{"compound": "intermetallic Ir4Ni2AlIn5", "space_group": "I4/mmm", "method": "DFT-HSE06", "cell volume [Å³]": 374.8, "number of formula units Z": 2, "volume per atom [Å³]": 15.62}
{"compound": "sodium nickel indium oxide (Na4NiIn3O8)", "space_group": "R-3m", "method": "r2SCAN+U", "conventional cell volume (hexagonal axes) [Å³]": 566.9, "number of formula units Z": 3}
{"compound": "lanthanum zinc silicide (La2Zn3Si)", "space_group": "Fmmm", "method": "DFT-r2SCAN", "volume of the conventional unit cell (Z = 8) [Å³]": 1091}
{"compound": "mercury indium sulfide thiospinel", "method": "rev-vdW-DF2", "cell volume V (Z = 8) [Å³]": 1322}
{"compound": "CdZnSb4", "space_group": "P21/c", "method": "r2SCAN+rVV10", "unit-cell volume [Å³]": 785.5, "number of formula units Z": 4, "volume per atom [Å³]": 32.73}
{"compound": "MgBe2(CN2)3", "space_group": "P-3c1", "method": "DFT-r2SCAN", "unit cell volume (24 atoms) [Å³]": 273.1}
{"compound": "Sc2Sb2SeTe5", "space_group": "Pm", "method": "PET-MAD-S 1.6 (machine-learned potential)", "unit cell volume (10 atoms) [Å³]": 310.2}
{"compound": "intermetallic TaVFe2", "space_group": "P4/mmm", "method": "DFT-PBEsol", "unit cell volume (Z = 1) [Å³]": 49.89}
{"compound": "potassium manganese iodide (KMnI3)", "space_group": "Pnma", "method": "DFT-PBE", "unit cell volume (20 atoms) [Å³]": 744.6, "volume per atom [Å³]": 37.23}
{"compound": "intermetallic YCo3Ni2", "space_group": "P6/mmm", "method": "DFT-r2SCAN", "unit-cell volume (6 atoms) [Å³]": 81.78}
{"compound": "TiO2(B)", "space_group": "C2/m", "method": "MACE-MPA-0 (machine-learned potential)", "unit cell volume [Å³]": 295.3, "number of formula units Z": 8, "volume per atom [Å³]": 12.31}
{"compound": "barium zirconium titanium oxide (Ba3ZrTi2O9)", "space_group": "P4mm", "method": "PET-OMat-S (machine-learned potential)", "volume of the conventional unit cell (Z = 1) [Å³]": 209.6}